First-principles data

r²SCAN gives yttrium iron platinum germanide (Y$_2$FePt$_3$Ge$_4$) [P$\bar{4}$m2] an E$_f$ of -0.82 eV atom⁻¹.
Experiment gives Li2S (Fm-3m) a formation enthalpy of -106.9 kcal/mol, or -1.545 eV/atom (298 K). r²SCAN gives cubic Li$_2$S an E$_f$ of -1.51 eV atom⁻¹.
PBEsol+SOC predicts that the Y-Zr-Al compound Y$_2$ZrAl$_6$ [P6/mmm] (remark: doubtful: it includes the strain energy of another functional's geometry) has an E$_f$ of -0.49 eV atom⁻¹.
vdW-DF2 predicts that MgB$_2$SiO$_6$ [R$\bar{3}$] (remark: doubtful: it includes the strain energy of another functional's geometry) has an E$_f$ of -2.74 eV atom⁻¹.
r²SCAN predicts that Ga10ON8 [P3m1] has an E$_f$ of -0.60 eV atom⁻¹.
r²SCAN predicts that yttrium nickel silicide (Y$_2$Ni$_2$Si) [C2/c] has an E$_f$ of -0.63 eV atom⁻¹.
r²SCAN gives KTi6Ru6Al2Bi2 [P-4m2] an E$_f$ of -0.69 eV atom⁻¹.
r²SCAN+rVV10 predicts that Y$_5$Si$_2$Bi$_2$ [Cmce] has an E$_f$ of -0.97 eV atom⁻¹.
r²SCAN gives ordered Mg$_{0.4}$Hg$_{0.6}$S$_{0.4}$Te$_{0.6}$ [R3m] an E$_f$ of -0.56 eV atom⁻¹.
GGA-PBEsol gives strontium lead titanium oxide (SrPb$_3$Ti$_2$O$_8$) [Amm2] an E$_f$ of -2.28 eV atom⁻¹.
BEEF-vdW predicts that La2Si2O7 [C2/m] has an E$_f$ of -3.26 eV atom⁻¹.
rev-vdW-DF2 gives GeInBiSe [P3m1] an E$_f$ of -0.17 eV atom⁻¹.